crystal, space group, method, cell volume V [Å³], number of atoms in the cell
tetragonal RuSi2, P4/mmm, r2SCAN, 42.89, 3